Calculated properties

C22H30N4O12Zn3 [P-1, triclinic] by hybrid DFT (HSE06) => calculated energy band gap 3.20 eV
Hf3PtS4Te4 [R3m, rhombohedral], at the lattice parameters of Re3PtS4Te4 by hybrid DFT (HSE06) => calculated energy band gap 0.00 eV
MgRu2Sb2 [I4/mmm, tetragonal] by DFT (r2SCAN) => calculated energy band gap 0.00 eV
FrLiI2 [P4/nmm, tetragonal] by hybrid DFT (HSE06) => calculated energy band gap 4.40 eV
HI3 [P2_1/m, monoclinic], at 6 GPa by HSE06+D3 => calculated energy band gap 0.79 eV
C19H17BrO2 [P2_1, monoclinic] by hybrid DFT (HSE06) => calculated energy band gap 4.14 eV
Magnéli phase Ti4O7 by hybrid DFT (HSE06) => calculated energy band gap 1.46 eV [expt.: Ti4O7 (phase not stated): optical gap 0.25 eV (low-temperature phase, absorption onset near 5 um, optical absorption onset)]
Sr2CuNiN2 [Pmmm, orthorhombic] by DFT (r2SCAN) => calculated energy band gap 0.00 eV
NbVMo2 [F-43m, cubic] by hybrid DFT (HSE06) => calculated energy band gap 0.00 eV
LiPrO2 [P2_1/c, monoclinic] by hybrid DFT (HSE06) (remark: 4f levels left out) => calculated energy band gap 4.96 eV
VSe [P63/mmc], -1.2% biaxial strain in the (10-10) plane by PBEsol+DMFT (remark: not the ground state) => calculated energy band gap 0.58 eV
Tl2TeS4 [C2/m, monoclinic] by r2SCAN+rVV10 => calculated energy band gap 0.77 eV
Li2WO4 [R-3] by HSEsol => calculated energy band gap 6.88 eV [expt.: optical gap 4.1 eV (direct allowed Tauc fit, UV-Vis Kubelka-Munk Tauc plot)]
GaBr2I [C2/m, monoclinic] by DD-RSH-CAM => calculated energy band gap 3.60 eV
BaAgS5 [C2/c, monoclinic] by hybrid DFT (HSE06) => calculated energy band gap 0.00 eV
AuCu6Zn [P4/mmm, tetragonal] by vdW-DF3-opt1 => calculated energy band gap 0.00 eV